crystal & space group & method & remark & c-axis electron mobility at 300 K [cm²/Vs] & one-third of the trace of the hole mobility tensor at 300 K [cm²/Vs] & hole mobility perpendicular to the c axis at 300 K [cm²/Vs] & μ$_{h}$ along c at 300 K [cm²/Vs] \\
\hline
tetragonal GeC & P4$_{2}$/mnm, no. 136 & PBEsol on HSE06 bands+SOC & doubtful & 796.9 & 216.9 & 252.7 & 145.4 \\